DFT results

According to r2SCAN+U, Co₂O(CO₃)₂ [C2] has an energy above hull of 152 meV/atom and a density of 2.31 g/cm³. According to r2SCAN, CoGe₂ (cobalt digermanide) [Cmce] (+1.5% biaxial strain in the (100) plane) has a longest distance from Co to its first shell of neighbours of 2.504 Å and a strain normal to the (100) plane of -1.060 %. At the r2SCAN level, Na2InBS4 [I-4] shows a mean electron effective mass of 0.38 m_e. According to PET-OMat-S (machine-learned potential), the U-Ni-Ag-Sn compound U₂NiAgSn₂ [P6̄m2] has a bulk modulus of 93 GPa. At the r2SCAN level, CaInIrO₆ (calcium indium iridium oxide) [P3̄1c] shows a field gradient Vzz (Ca) of 0.63 ×10²¹ V/m², a field gradient's asymmetry (Ca) of 0.00, a quadrupole coupling size (Ca) of 0.624 MHz, a highest NQR line (Ca) of 0.134 MHz, a field gradient Vzz (In) of 6.22 ×10²¹ V/m² and a field gradient's asymmetry (In) of 0.00. According to r2SCAN, BaCuH3 [Cmc21] has a nearest neighbours (Cu–H) of 1.62 Å and a nearest neighbours (Ba–H) of 2.70 Å. At the r2SCAN shifted to the HSE06 gap level, KZn₄P₃ (potassium zinc phosphide) [R3̄m] shows a calculated onset above band gap of 1.01 eV, an onset of direct absorption at 10 per μm of 2.38 eV, a direct absorption at 589 nm of 0.55 per μm and an efficiency of an ideal solar cell 0.5 μm thick by direct absorption of 13.3 %. At the r2SCAN level, LaY₂O₄I [P4/mmm] (on the lattice of LaBi2O4I) shows an elastic constant C11 of 167.4 GPa, an elastic constant C12 of 55.45 GPa, an elastic constant C13 of 14.59 GPa, an elastic constant C33 of 66.02 GPa and an elastic constant C44 of -5.07 GPa. At the r2SCAN level, Ca2MgRh2 [P4/mbm] shows a states at the Fermi level of 0.31 per eV per atom. According to r2SCAN+U+rVV10, Cs₂TlMoCl₆ (cesium thallium molybdenum chloride) [Fm3̄m] has a net magnetic moment of 0.0 μB/atom. At the r2SCAN level, LiBiIn₂O₆ (lithium bismuth indium oxide) [R3] shows a calculated least direct gap of 1.55 eV and a calculated band gap with spin-orbit coupling of 1.53 eV. According to r2SCAN, SrSnWO₆ (strontium tin tungsten oxide) [P3̄1c] has an electron density of states mass of 1.5 m_e, an effective density of conduction states at 300 K of 4.7e+19 per cm³, a distance to the next conduction band of 0.00 eV, a hole mass of 6.5 m_e, a hole density of states mass of 11 m_e and an effective density of valence states at 300 K of 9.2e+20 per cm³. According to AMSET without the carriers' screening of phonons (r2SCAN's bands fitted to HSE06's, with spin-orbit coupling), CdAs₂ (cadmium diarsenide) [Pna2₁] (temperature: 900, bands: hse06, carriers: electrons, doping: 19) has a rate at which polar phonons scatter electrons in the pure crystal at 900 K of 67.8 per ps and a Seebeck coefficient with 10¹⁹ electrons per cm³ at 900 K by AMSET of -390 μV/K. At the r2SCAN with HSE06 band edges level, Cr_{Ga} in alpha-quartz-type gallium(III) arsenate [P3₁21] shows a zero phonon line (hole capture at charge 0) of 3.06 eV, a relaxation energy (hole capture at charge 0) of 1.18 eV, a mean phonon energy (hole capture at charge 0) of 80 meV, a classical barrier to nonradiative capture (hole capture at charge 0) of 0.74 eV, an emission peak if radiative (hole capture at charge 0) of 1.87 eV and an emission width at 300 K (hole capture at charge 0) of 0.76 eV. At the r2SCAN+rVV10 with HSE06 band edges level, Ag_{As} in Rb₂AgAs₃Se₆ [P2₁/c] (site 4e at 0.28 0.09 0.65, in the growth that favours it most) shows a formation energy with Fermi level in mid gap of 0.74 eV. According to r2SCAN, the Ga-Al compound GaAl₇ [Fm3̄m] has a plasma frequency of 11.06 eV, a rms Fermi velocity of 14.1 ×10⁵ m/s and a resistivity times mean free path of 5.99 ×10⁻¹⁶ Ω m². At the HSE06 level, the V-Ag-Ga compound VAgGa₂ [P4/mmm] shows a formation energy of -0.1 eV/atom. At the HSE06 + spin-orbit coupling level, MgCdTe₂ (magnesium cadmium telluride) [P3m1] shows a undoped Seebeck coefficient (900 K) of -493 μV/K. According to r2SCAN, Sr₂AlGe₂ (strontium aluminum germanide) [C2/m] has a mean interband ε2 from 800 to 2500 nm of 16. At the r2SCAN+rVV10 level, InCrTe₃ (indium chromium telluride) [P2₁/m] shows a layer electron affinity of 5.21 eV, a layer thickness between outermost nuclei of 6.59 Å, a layer spacing in the crystal of 9.75 Å and a shortest contact between layers of 4.03 Å. According to HISS, Zn substituting for Hg in Cs2HgF5 [P4/mmm] (1 in 4) (remark: doubtful: the cells may differ in a second way, such as a distortion that only some of them made, so their differences needn't come from the stated change) has a density of states within about 0.4 eV of the Fermi level of 0.081 states/eV per atom. According to r2SCAN, Co₂CuGe₂ (cobalt copper germanide) [Pmma] has an electrons per atom (filled shells, Ge 4p) of 2.9 and a band centre from the Fermi level (filled shells, Ge 4p) of -4.31 eV. According to PET-MAD-S 1.6 (machine-learned potential), BaLiAs [Cmcm] has an elastic Debye temperature of 227.1 K. At the r2SCAN level, Sc₆MoO₁₂ (scandium molybdenum oxide) [R3̄] shows a mean phonon frequency (Sc) of 272 cm-1, a mean phonon frequency (Mo) of 252 cm-1 and a mean phonon frequency (O) of 435 cm-1. According to r2SCAN, Ti₂IrPdCu₂Ga₂ [P4̄m2] has a reflectance (450 nm) of 41 %, a reflectance (550 nm) of 48 %, a reflectance (633 nm) of 55 % and a reflectance (650 nm) of 55 %. At the HSE06 level, Li₂CuCl₄ (Kochi's catalyst) [C2/m] shows a sizes of the largest moments within atomic spheres (Cu) of 0.67 μB. According to r2SCAN, Ca3La3As2PS3 [Cm] (on the lattice of Ca3Y3As2PS3) (remark: doubtful) has a mean electron effective mass of 0.30 m_e. According to HSE06, the Zr-Nb-Zn compound ZrNbZn₆ [Amm2] (remark: doubtful: it includes the strain energy of another functional's geometry) has a formation energy of -0.2 eV/atom. At the r2SCAN level, the Ti-Ni-Ir compound Ti₃Ni₂Ir₂ [C2/m] shows a volume of 14 Å³/atom. According to r2SCAN, CaZn(CO₃)₂ [R3̄] (at 300 K) has a median free path (heat carriers) of 15 nm, a median speed (heat carriers) of 3.4 km/s and a median lifetime (heat carriers) of 3.6 ps. According to r2SCAN, 15R-zinc monosulfide (at 600 K) has a median free path (heat carriers) of 120 nm, a median speed (heat carriers) of 2.7 km/s and a median lifetime (heat carriers) of 45 ps. According to r2SCAN+rVV10, K4IBr2Cl [Imma] has a quadrupole coupling size (Cl) of 1.51 MHz and a highest NQR line (Cl) of 0.765 MHz.